DFT results

- Ni6GaAs (space group P4/mmm): DFT-HSE06 calculated bandgap Eg for a single spin orientation 0.57 eV
- CsAm2Cl8 (space group C2/m): DFT-HSE06 calculated bandgap Eg for a single spin orientation 5.71 eV
- triclinic Ca4Fe3Mn5O24Sr4 (space group No. 1): DFT-HSE06 calculated bandgap Eg for a single spin orientation 2.24 eV
- orthorhombic MnSbTe3 (space group No. 62): DFT-HSE06 calculated bandgap Eg for a single spin orientation 1.47 eV
- tetragonal Cu2F4Rb (space group No. 88): DFT-HSE06 calculated bandgap Eg for a single spin orientation 3.99 eV
- tetragonal HfNa2O6Re (space group No. 87): DFT-HSE06 calculated bandgap Eg for a single spin orientation 2.88 eV
- CsCu2NiBr8 (space group C2/m): DFT-HSE06 calculated bandgap Eg for a single spin orientation 3.17 eV
- rhombohedral Np3O12Rb2Sc (space group No. 166): DFT-HSE06 calculated bandgap Eg for a single spin orientation 3.33 eV
- monoclinic Cl5La4Tc (space group No. 12): DFT-HSE06 calculated bandgap Eg for a single spin orientation 0.54 eV
- BaSr2FeO5 (space group Immm): DFT-HSE06 calculated bandgap Eg for a single spin orientation 3.22 eV
- monoclinic Ag2Ni2O6Pt (space group No. 12): DFT-HSE06 calculated bandgap Eg for a single spin orientation 3.28 eV
- Cu3MnS4 (space group I-42m): DFT-HSE06 calculated bandgap Eg for a single spin orientation 3.49 eV
- monoclinic Ba4O12Pt3Y (space group No. 12): DFT-HSE06 calculated bandgap Eg for a single spin orientation 3.87 eV
- cubic Ca6InO8 (space group No. 225): DFT-HSE06 calculated bandgap Eg for a single spin orientation 5.48 eV
- A-site-ordered perovskite Cu3LaO12Ru4: DFT-HSE06 calculated bandgap Eg for a single spin orientation 2.73 eV
- orthorhombic MnTe3TlZr (space group No. 63): DFT-HSE06 calculated bandgap Eg for a single spin orientation 1.01 eV
- orthorhombic CaMn2O6Y (space group No. 31): DFT-HSE06 calculated bandgap Eg for a single spin orientation 4.65 eV
- CeAm3As4 (space group Cmmm): DFT-HSE06 calculated bandgap Eg for a single spin orientation 0.48 eV
- rhombohedral Cl12Cu6K (space group No. 148): DFT-HSE06 calculated bandgap Eg for a single spin orientation 5.51 eV
- KAg2MoCl8 (space group P-1): DFT-HSE06 calculated bandgap Eg for a single spin orientation 2.53 eV
- trigonal F9Hg2K3Na (space group No. 164): DFT-HSE06 calculated bandgap Eg for a single spin orientation 4.37 eV
- cubic Ba2NiO6Pa (space group No. 225): DFT-HSE06 calculated bandgap Eg for a single spin orientation 5.16 eV